Calculated properties

Within r2SCAN+U+rVV10, PbHgMn2Cl8 (P2/m) is found to have a nearest neighbours (Mn–Cl) of 2.54 Å, a nearest neighbours (Hg–Cl) of 2.64 Å and a nearest neighbours (Pb–Cl) of 2.83 Å.

Within r2SCAN, Sc5Zr3 (Cmmm, no. 65) is found to have a nearest neighbours (Sc–Zr) of 3.16 Å, a nearest neighbours (Zr–Zr) of 3.16 Å and a nearest neighbours (Sc–Sc) of 3.23 Å.